Calculated properties

BaLa2O6Ru in R-3, No. 148, lutetium substitutional on lanthanum, substitution level 1/8; r2SCAN; net spin magnetic moment per cell: 8 μB; largest atomic spin magnetic moment: 1.549 μB
Ag2Bi2Cs3Rb in Pm, No. 6, neutral bismuth vacancy (site 2 of 2), 32 atoms per supercell; r2SCAN+D3(BJ); net spin magnetic moment per cell: 1 μB; largest atomic spin magnetic moment: 0.049 μB